When Ba4 Br6 O2 (P63mc, No. 186) is calculated with Slack's formula on r2SCAN+rVV10's elastic constants, the lattice thermal conductivity at 300 K from the Slack model is 0.3 W/mK.

When silver tetrabromomercurate (Cmmm, No. 65) is calculated with Slack's formula on PBEsol's elastic constants, the lattice thermal conductivity at 300 K from the Slack model is 0.4 W/mK.

We ran Slack's formula on r2SCAN's elastic constants on Ca1 F1 N1 Zn1 (R-3m, No. 166) and found that its lattice thermal conductivity at 300 K from the Slack model is 11.8 W/mK.